Simulation summary

| formula | symmetry | theory | volume [Å³ per atom] |
|---|---|---|---|
| Sc₂TeS₂ | Immm | r2SCAN+rVV10 | 24.8 |